YB3O6 (space group Ibam), interstitial B; HSE06; (1+/3+) thermodynamic transition level below the conduction band edge: 3.68 eV
CdZnSe2 (space group R3m), Se vacancy, site 3a at 0 0 0.62; DD-RSH-CAM; (0/2+) thermodynamic transition level above the valence band edge: 0.94 eV; (0/2+) thermodynamic transition level below the conduction band edge: 1.32 eV
SrAg2GaGe (space group Imm2); r²SCAN; Sr-site Vzz: 2.40 ×10²¹ V/m²; (Vxx − Vyy)/Vzz at the Sr site: 0.86; modulus of the strontium nuclear quadrupole coupling e²Qq/h: 17.7 MHz; highest ν_NQR(Sr): 2.77 MHz; Ga-site Vzz: -3.16 ×10²¹ V/m²; (Vxx − Vyy)/Vzz at the Ga site: 0.79
MgHg3SeSTe2 (space group Cm); HSE06; theoretical density: 6.752 g/cm^3; mean nearest-neighbour distance: 2.638 angstrom; lattice parameter b: 4.436 angstrom; cell length c: 7.639 angstrom; conventional unit cell angle β: 100.7 °; mean Hg-site bond distance (CN = 4): 2.745 angstrom